| Crystal | Symmetry | Method | Remark | K/μ | Longitudinal wave speed cL [km s⁻¹] | S-wave velocity VS [km s⁻¹] | Average sound velocity [km s⁻¹] | Debye temperature [K] | Minimum phonon thermal conductivity [W/m-K] |
|---|---|---|---|---|---|---|---|---|---|
| VFe6Al | P4/mmm | r²SCAN | metallic, and in good metals electrons carry most of the heat | 1.89 | 6.11 | 3.40 | 3.79 | 491 | 1.4 |
| GdAu3Al7 | R-3c | r²SCAN | metallic, and in good metals electrons carry most of the heat | 1.60 | 5.12 | 2.99 | 3.31 | 377 | 0.90 |